Computed values

Compound	Symmetry	Functional	Result
Mg2BiCl	R3m	PBE+D3(BJ)	unit cell volume (hexagonal axes, Z = 3) 314.2 Å³
Y2FeSbO7	Imma	PBE+U	volume of the unit cell (Z = 4) 549.6 Å³
Pb$_{2}$HfSnO$_{6}$	P4/mmm	MACE-MPA-0 (machine-learned potential)	unit cell volume (10 atoms) 141.5 Å³; volume per atom 14.15 Å³
Ta$_{2}$Co$_{2}$AlAs	Pmn2$_{1}$	MACE-MPA-0 (machine-learned potential)	volume of the conventional unit cell 188.6 Å³; number of atoms in the cell 12
Li$_{4}$Pb$_{3}$O$_{8}$	R-3m	r2SCAN meta-GGA	volume of the unit cell (hexagonal axes, Z = 3) 566.5 Å³
Gd$_{2}$Re$_{2}$O$_{7}$Br$_{2}$	C2/m	PBE+U	cell volume 379.9 Å³; number of atoms in the cell 26; volume per atom 14.61 Å³
CaIr2Al2	P4/mbm	r2SCAN meta-GGA	unit cell volume (Z = 2) 160.4 Å³
CoFe2In3GaO10	R3m	r²SCAN+U	unit cell volume (hexagonal axes) 600.3 Å³; number of formula units Z 3
MgCu2Si2	I4/mmm	r2SCAN meta-GGA	cell volume 148.8 Å³; number of formula units Z 2
Li$_{3}$CrH$_{5}$	P4/mbm	r2SCAN meta-GGA	cell volume 146.5 Å³; number of atoms in the cell 18; volume per atom 8.140 Å³
Re2Se3S	P-1	HSE06 hybrid DFT	unit cell volume (12 atoms) 275.4 Å³
NaAgTe	P63/mmc	r2SCAN meta-GGA	unit cell volume 157.6 Å³; number of formula units Z 2
RbCsMg$_{2}$F$_{6}$	P4/mmm	PET-MAD-S 1.6 (machine-learned potential)	unit-cell volume (10 atoms) 140.8 Å³; volume per atom 14.08 Å³
MnRh3Sb4	Pmc21	r²SCAN+rVV10	unit cell volume 317.3 Å³; number of atoms in the cell 16; volume per atom 19.83 Å³
Pt$_{3}$Pd$_{7}$	C2/m	EAM (force field)	unit cell volume (Z = 2) 292.9 Å³
Hf2Ni2Sn	Pmn21	r2SCAN meta-GGA	unit cell volume 356.8 Å³; number of atoms in the cell 20
Rh$_{3}$TlPbS$_{2}$	R-3m	r²SCAN+rVV10	unit cell volume (hexagonal axes) 388.5 Å³; number of formula units Z 3
LaVN$_{2}$	I-42d	r2SCAN meta-GGA	cell volume (Z = 4) 226.9 Å³
GdB$_{2}$C$_{2}$	P4/mbm	DFT (PBE)	conventional cell volume (10 atoms) 105.5 Å³
ordered CaAl$_{1.5}$Ga$_{2.5}$	C222	PET-OMAD-S (machine-learned potential)	unit cell volume 389.6 Å³; number of atoms in the cell 20
Pb2Cd3HgSe2Te4	Cm	PET-MAD-S 1.6 (machine-learned potential)	volume of the unit cell (24 atoms) 805.6 Å³; volume per atom 33.56 Å³
GaRuO$_{4}$	Cmmm	r2SCAN meta-GGA	conventional cell volume 125.0 Å³; number of atoms in the cell 12
Ba$_{4}$ZnO	Cmcm	r2SCAN meta-GGA	volume of the conventional unit cell (Z = 4) 1082 Å³
B3 MgO	-	SevenNet-l3i5+D3(BJ) (machine-learned potential)	unit cell volume 95.98 Å³; number of formula units Z 4